formula & space group & theory & remark & total magnetic moment [μB/formula unit] \\
\hline
BiF7OTe & No. 2 & HSEsol & - & 0.00 \\
Cs2ZrF6 (cesium hexafluorozirconate) & No. 166 & r²SCAN & - & 0.00 \\
CaMn2O4 & Pbcm & PBE+D3 & in its own antiferromagnetic order & 0.00 \\
magnesium manganese nitride (Mg2Mn2N) & No. 123 & LDA & - & 0.00 \\
hafnium titanium carbide (HfTi2C) & No. 12 & r²SCAN & - & 0.00 \\
strontium rhodium selenide (SrRh2Se4) & No. 166 & r²SCAN & - & 0.00 \\
cesium lithium gadolinium iodide (CsLi2GdI6) & No. 148 & GGA-PBE & - & 7.0 \\
Ag2GeHgS4 & No. 7 & HSE & - & 0.00 \\
Ru2Si3 (ruthenium sesquisilicide) & No. 139 & HSE & another spin order may be lower & 1.63 \\
lutetium titanium germanide (LuTiGe) & No. 129 & r²SCAN & - & 0.52 \\